First-principles data

HgZnSn2Sb4 (Fmm2) was studied in PBEsol, where its conventional cell volume equals 1044 Å³, its number of atoms in the cell equals 32 and its volume per atom equals 32.62 Å³.

Within SevenNet-l3i5 (machine-learned potential), In7P6Sb (R3m) is found to have a volume of the unit cell (hexagonal axes, Z = 3) of 1164 Å³.

Within MEAM (force field), MnFe5Ni6 (P4/mmm) is found to have a unit cell volume (12 atoms) of 138.4 Å³.

Cd3ZnS3Se (R3m) was studied in PBEsol, where its unit cell volume (hexagonal axes) equals 465.7 Å³ and its number of formula units Z equals 3.

La4Hf3ZrGe4 (C2/m) was studied in PBEsol, where its volume of the conventional unit cell (24 atoms) equals 579.7 Å³.

C54 NbSi2 (Fddd) was studied in r²SCAN+rVV10, where its unit-cell volume equals 350.2 Å³ and its number of formula units Z equals 8.

Within PBE+D3(BJ), In3GaS4 (Cm) is found to have a unit cell volume of 399.5 Å³, a number of atoms in the cell of 16 and a volume per atom of 24.97 Å³.

Within PBE+D3(BJ), SbGaSe2Te (R3m) is found to have a conventional cell volume (hexagonal axes) of 376.9 Å³, a number of formula units Z of 3 and a volume per atom of 25.12 Å³.